| Formula | Symmetry | Theory | Result |
|---|---|---|---|
| intermetallic VNi4Pd | F-43m | r2SCAN | V magnetic moment -0.56 μ_B; Ni magnetic moment 0.39 μ_B; Pd magnetic moment 0.04 μ_B |
| intermetallic Zr2VNi9 | P4/mmm | r2SCAN | V magnetic moment 1.14 μ_B |